{"compound": "monolayer h-BN on Al(100)", "method": "r2SCAN+rVV10 with HSE06 band edges", "n-type SBH [eV]": 2.96, "p-type SBH [eV]": 2.661}
{"compound": "Pb(111)/ZrO2(111) (baddeleyite type)", "method": "r2SCAN+rVV10 with HSE06 band edges", "n-type SBH [eV]": 1.16}
{"compound": "film of fcc Rh(111) on rhombohedral GaF3(01-12)", "method": "r2SCAN+rVV10 with HSE06 band edges", "remark": "this method failed a lab check: a barrier's change between two metals on one substrate", "n-type SBH [eV]": 0.49, "p-type SBH [eV]": 7.27}
{"compound": "CuPd(110)/HfO2(100) (polar orthorhombic hafnia type)", "method": "r2SCAN+rVV10 with HSE06 band edges", "n-type SBH [eV]": 2.16}
{"compound": "film of Hf2Si on Si(110), with Ti segregation", "method": "r2SCAN with HSE06 band edges", "remark": "this method failed its lab check", "n-type SBH [eV]": 0.29, "p-type SBH [eV]": 0.82}
{"compound": "Rh(001) on Na2O(111) (antifluorite structure)", "method": "r2SCAN+rVV10 with HSE06 band edges", "n-type SBH [eV]": 2.55}
{"compound": "Co(0001)/Zr-terminated orthorhombic perovskite-structured CaZrO3(010)", "method": "r2SCAN+rVV10 with HSE06 band edges", "n-type SBH [eV]": 2.33}
{"compound": "Al(111)/rock salt-structured NaCl(001)", "method": "r2SCAN+rVV10 with HSE06 band edges", "n-type SBH [eV]": 2.92}
{"compound": "film of fcc Pt(111) on hexagonal WS2(0001)", "method": "r2SCAN+rVV10 with HSE06 band edges", "remark": "this method failed a lab check: a barrier's change between two metals on one substrate", "n-type SBH [eV]": 0.945, "p-type SBH [eV]": 0.559}
{"compound": "Immm Nb3B4(001) on I4mm BaSrTi2O6(100) [perovskite (110)]", "method": "r2SCAN+rVV10 with HSE06 band edges", "remark": "this method failed a lab check: a barrier's change between two metals on one substrate", "n-type SBH [eV]": 0.08, "p-type SBH [eV]": 3.23}
{"compound": "P63/mmc Tm(0001) on P3121 Te(10-10)", "method": "r2SCAN+rVV10 with HSE06 band edges", "remark": "this method failed a lab check: a barrier's change between two metals on one substrate; 4f levels left out", "n-type SBH [eV]": 0.304, "p-type SBH [eV]": 0.108}
{"compound": "film of fcc Th(100) on tetragonal SrMoO4(001)", "method": "r2SCAN+rVV10 with HSE06 band edges", "remark": "this method failed a lab check: a barrier's change between two metals on one substrate", "n-type SBH [eV]": 0.52, "p-type SBH [eV]": 4.67}
{"compound": "VSi2 on AlP(001)", "method": "r2SCAN with HSE06 band edges", "remark": "this method failed a lab check: a barrier's change between two contacts on one III–V crystal; this method failed a lab check: a barrier's change between two nitrides or other such compounds on Si or Ge", "n-type SBH [eV]": 0.664, "p-type SBH [eV]": 1.59}
{"compound": "1L GaSe/RhTe2 interface", "method": "r2SCAN+rVV10 with HSE06 band edges", "remark": "this method failed a lab check: a barrier's change between two contacts, against spectra", "n-type SBH [eV]": 1.46, "p-type SBH [eV]": 1.53}
{"compound": "MgIr2 on AlP(001)", "method": "r2SCAN with HSE06 band edges", "remark": "this method failed its lab check", "n-type SBH [eV]": 0.61, "p-type SBH [eV]": 1.64}
{"compound": "amorphous Si0.8Y0.2O1.9/GaN gate stack", "method": "r2SCAN with hybrid band edges", "remark": "a learned potential made the glass; this method failed a lab check: barrier for electrons", "ΔE_c (barrier for electrons) [eV]": 3.501}
{"compound": "film of tetragonal Ta2Si(101) on tetragonal KAlF4(001)", "method": "r2SCAN+rVV10 with HSE06 band edges", "remark": "this method failed a lab check: a barrier's change between two metals on one substrate", "n-type SBH [eV]": 1.56, "p-type SBH [eV]": 8.14}
{"compound": "1L antimonene/NbSe2 interface", "method": "r2SCAN+rVV10 with HSE06 band edges", "remark": "this method failed a lab check: a barrier's change between two contacts, against spectra", "n-type SBH [eV]": 1.454, "p-type SBH [eV]": 0.015}
{"compound": "R-3c Ti2O3(01-12) on Cm AlGa3N4(010) [wurtzite (11-20)]", "method": "r2SCAN+rVV10 with HSE06 band edges", "remark": "this method failed a lab check: a barrier's change between two metals on one substrate", "n-type SBH [eV]": 0.526, "p-type SBH [eV]": 3.21}
{"compound": "film of cubic TiC(100) on X1-La2SiO5(010)", "method": "r2SCAN+rVV10 with HSE06 band edges", "remark": "this method failed a lab check: a barrier's change between two metals on one substrate", "n-type SBH [eV]": 2.62, "p-type SBH [eV]": 3.62}
{"compound": "film of fcc Ag(100) on monoclinic ZrO2(110)", "method": "r2SCAN+rVV10 with HSE06 band edges", "remark": "this method failed a lab check: a barrier's change between two metals on one substrate", "n-type SBH [eV]": 1.82, "p-type SBH [eV]": 3.38}
{"compound": "film of cubic TiN(100) on trigonal MgO2H2(0001)", "method": "r2SCAN+rVV10 with HSE06 band edges", "remark": "this method failed a lab check: a barrier's change between two metals on one substrate", "n-type SBH [eV]": 2.47, "p-type SBH [eV]": 4.08}
{"compound": "film of YIn3 on In2AsP(001)", "method": "r2SCAN with HSE06 band edges", "remark": "this method failed its lab check", "n-type SBH [eV]": -0.39, "p-type SBH [eV]": 1.14}